Simulation summary

We ran r2SCAN on the palladium nickel silicide PdNiSi4 (No. 123) and found that its lowest optical phonon at the zone centre (negative if imaginary) is 106.9 cm⁻¹. When zinc-blende InP (F-43m) (+1% biaxial strain in the (111) plane) is calculated with PBEsol, the lowest optical phonon at the zone centre (negative if imaginary) is 288.7 cm⁻¹, the mean lattice thermal conductivity at 300 K is 64.25 W/(m K), the lattice thermal conductivity across the c axis at 300 K is 64.02 W/(m K), the lattice thermal conductivity along the c axis at 300 K is 64.72 W/(m K) and the mean lattice thermal conductivity at 300 K with a single isotope of each element is 64.89 W/(m K). Measurements on InP (F-43m) find a thermal conductivity of 0.68 W/(cm K) (300 K, n-type). Measurements on unstrained InP (cubic, F-43m) find a thermal conductivity of 68 W/(m K) (300 K). Measurements on unstrained InP (zincblende, F-43m) find a thermal conductivity of 0.7 W/(cm K) (300 K). We ran PET-MAD-S 1.6 (machine-learned potential) on W2Mo intermetallic (No. 139) and found that its lowest optical phonon at the zone centre (negative if imaginary) is 135.0 cm⁻¹. When NiCuAl intermetallic (No. 44) is calculated with LDA, the lowest optical phonon at the zone centre (negative if imaginary) is 186.1 cm⁻¹. We ran PET-MAD-S 1.6 (machine-learned potential) on Ba2CuO2Cl (No. 166) (ε_[0001] = +0.5%, uniaxial) and found that its lowest optical phonon at the zone centre (negative if imaginary) is 46.11 cm⁻¹, its mean lattice thermal conductivity at 300 K is 3.499 W/(m K), its lattice thermal conductivity across the c axis at 300 K is 3.951 W/(m K), its lattice thermal conductivity along the c axis at 300 K is 2.594 W/(m K) and its mean lattice thermal conductivity at 300 K with a single isotope of each element is 3.526 W/(m K). When NaBi intermetallic (No. 123) is calculated with PBEsol, the lowest optical phonon at the zone centre (negative if imaginary) is 101.8 cm⁻¹. When alpha-magnesium metal ((0001) biaxial strain, ε∥ = +1.5%, ε⊥ = 0) is calculated with r2SCAN, the lowest optical phonon at the zone centre (negative if imaginary) is 133.4 cm⁻¹, the resistivity from phonons at 300 K (in the basal plane) is 4.565 μΩ cm, the resistivity from phonons at 300 K (along c) is 4.125 μΩ cm, the electron-phonon coupling constant λ is 0.245 and the electrons' mean free path at 300 K is 25.32 nm. Measurements on unstrained Mg (P63/mmc) find a resistivity of 4.55 μΩ cm (single crystal, in the basal plane, 298 K), a resistivity of 3.77 μΩ cm (single crystal, along c, 291 K) and an electron–phonon coupling constant of 0.35 (recommended thermodynamic lambda). We ran rigid-ion Morse (force field) on α-lithium metaaluminate (No. 166) and found that its lowest optical phonon at the zone centre (negative if imaginary) is 298.1 cm⁻¹.